DFT results

crystal	symmetry	case	functional	remark	result
ZnHfN2	I41/amd	-	MS0	-	hole eff. mass (directional harmonic avg.) 0.557 mₑ; ΔE (vs. P3m1 phase) 69.03 meV atom⁻¹
AlN₂Sc	R3m, rhombohedral	at 16 gigapascals	r2SCAN meta-GGA	doubtful	hole eff. mass (directional harmonic avg.) 3.526 mₑ
vanadyl arsenate	P4/nmm, tetragonal	-	PBEsol+U+D3(BJ)-ATM	-	hole eff. mass (directional harmonic avg.) 1.720 mₑ; G_H 38.07 GPa; Young's modulus (Voigt–Reuss–Hill average) 95.27 GPa; elastic stiffness constant C11 229.6 GPa; elastic stiffness constant C12 72.37 GPa
zinc tantalate	C2/m, monoclinic	-	r2SCAN+D3(BJ)	doubtful	hole eff. mass (directional harmonic avg.) 1.879 mₑ
Al₇As₂PSb₄	R3m, rhombohedral	at 4 gigapascals	r2SCAN+D4	-	hole eff. mass (directional harmonic avg.) 0.303 mₑ
AgGa3P2Se2	P-4m2	-	r2SCAN+D3(BJ)	-	hole eff. mass (directional harmonic avg.) 0.303 mₑ
Br₄GeLa₄Si	P2/m, monoclinic	shear strain of +3.6% between the [100] and [010] directions	EV93	doubtful	hole eff. mass (directional harmonic avg.) 0.991 mₑ
Al₇N₃Sb₄	R3, rhombohedral	-	DFT (PBEsol)	-	hole eff. mass (directional harmonic avg.) 0.770 mₑ; G_H 27.71 GPa; Young's modulus (Voigt–Reuss–Hill average) 75.19 GPa; elastic stiffness constant C11 147.5 GPa; elastic stiffness constant C12 45.43 GPa
NaAuAl2Se4	I-4	-	PBEsol+D4	-	hole eff. mass (directional harmonic avg.) 1.298 mₑ; maximum zone-centre vibrational frequency of the computational cell 365.3 cm⁻¹
Ag₂SSeSr₂Te₄Y₂	Amm2, orthorhombic	-	DFT (PBEsol)	-	hole eff. mass (directional harmonic avg.) 0.280 mₑ
InO₆ScZn₃	R3m, rhombohedral	-	PBEsol+U	doubtful	hole eff. mass (directional harmonic avg.) 0.694 mₑ
Cl₂Cs₂F₄Pt	I4/mmm, tetragonal	-	MGGAC	-	hole eff. mass (directional harmonic avg.) 3.025 mₑ
BiCsS₂	R3m, rhombohedral	-	r2SCAN meta-GGA	-	hole eff. mass (directional harmonic avg.) 1.628 mₑ; G_H 21.07 GPa; Young's modulus (Voigt–Reuss–Hill average) 53.75 GPa; elastic stiffness constant C11 66.51 GPa; elastic stiffness constant C12 25.55 GPa
C₆H₅NO₃	P2₁/m, monoclinic	at 1 gigapascals	rVV10	-	hole eff. mass (directional harmonic avg.) 2.245 mₑ
Pb4MgSe2Te3	I4mm	-	DFT (PBEsol)	-	hole eff. mass (directional harmonic avg.) 0.184 mₑ; G_H 23.00 GPa; Young's modulus (Voigt–Reuss–Hill average) 59.14 GPa; elastic stiffness constant C11 81.64 GPa; elastic stiffness constant C12 47.70 GPa
GaIn₂P₃	R3, rhombohedral	-	WC	-	hole eff. mass (directional harmonic avg.) 0.163 mₑ